Computed values

Formula & Space group & Method & Remark & Result \\
\hline
tetragonal Co2 Cr1 Ga2 Ir2 Zn1 & P4mm & DFT-HSE06 & doubtful & conventional cell volume (Z = 1) 105.3 Å³; volume per atom 13.17 Å³ \\
Al2WCN2 & R3m & DFT-r2SCAN & - & cell volume (hexagonal axes, 36 atoms) 375.5 Å³ \\
C5N4 & R3c & rev-vdW-DF2 & - & cell volume V (hexagonal axes) 756.7 Å³; number of atoms in the cell 54 \\
MoTi3Si4 & Pmmm & DFT-PBEsol & - & unit cell volume 113.3 Å³; number of formula units Z 1 \\
rhombohedral Ag3 Au3 Ge10 P12 & R3m & r²SCAN+rVV10 & - & unit cell volume (hexagonal axes, Z = 3) 1632 Å³ \\
MoPt2-type VPt2 & Immm & PBE+D3 & - & unit cell volume 85.32 Å³; number of formula units Z 2 \\
RaAc9Sb6Te3Se & P4/mmm & r²SCAN+rVV10 & - & unit cell volume 765.6 Å³; number of formula units Z 1 \\
tetragonal Cr2 Si2 Sm1 & P4/mmm & DFT-r2SCAN & - & volume of the conventional unit cell 88.00 Å³; number of atoms in the cell 5; volume per atom 17.60 Å³ \\
Sc2PdCu & Fm-3m & DFT-PBEsol & - & unit cell volume 272.7 Å³; number of atoms in the cell 16 \\
tetragonal F2 K1 Na1 & P4/mmm & DFT-PBE & - & cell volume V 67.92 Å³; number of atoms in the cell 4 \\
rhombohedral Fe2 Mn1 Ni6 O16 Si3 & R3m & DFT-HSE06 & - & unit cell volume (hexagonal axes, 84 atoms) 816.5 Å³; volume per atom 9.720 Å³ \\
tetragonal Al2 Cu1 Ni1 & P4/mmm & TM & - & unit cell volume 48.66 Å³; number of atoms in the cell 4 \\
HfNb2Mo3N6 & P312 & DFT-HSE06 & - & cell volume V 124.4 Å³; number of atoms in the cell 12; volume per atom 10.37 Å³ \\
tetragonal Al3 Cd5 & P4/mmm & DFT-r2SCAN & - & unit cell volume 159.7 Å³; number of formula units Z 1 \\
Ca2ZnTe2S & Immm & WC & - & unit cell volume 317.5 Å³; number of formula units Z 2 \\
Heusler TiFe$_{2}$Sn & Fm$\bar{3}$m & DFT-HSE06 & - & volume of the unit cell (16 atoms) 212.2 Å³ \\
La2IrTe & R-3m & HSE03 & - & volume of the unit cell (hexagonal axes, 12 atoms) 361.9 Å³ \\
TiWAl3Sn & Fdd2 & DFT-PBEsol & - & unit cell volume 923.1 Å³; number of atoms in the cell 48 \\
orthorhombic Al1 In1 P6 Sc3 Y1 & Pmm2 & SevenNet-l3i5 (machine-learned potential) & - & unit-cell volume (12 atoms) 234.2 Å³ \\
tetragonal Ag2 Ba1 S4 Si1 & I$\bar{4}$2m & r²SCAN+D3(BJ) & - & unit cell volume (Z = 2) 360.4 Å³ \\
tetragonal Ir2 Li3 Sb2 Sc1 & I$\bar{4}$2d & DFT-r2SCAN & - & unit-cell volume 512.3 Å³; number of atoms in the cell 32 \\
orthorhombic Br2 Mg3 S4 Si1 & Pnma & DFT-r2SCAN & - & cell volume V (40 atoms) 868.8 Å³; volume per atom 21.72 Å³ \\
tetragonal As2 Ge1 Sn1 & I$\bar{4}$2d & DFT-r2SCAN & doubtful: it relaxed to a cell whose proportions differ from the given one's by over 8% & conventional cell volume 409.3 Å³; number of atoms in the cell 16 \\
orthorhombic S8 Ta1 V2 W1 & Pmm2 & r²SCAN+D3(BJ) & - & conventional cell volume 217.8 Å³; number of formula units Z 1 \\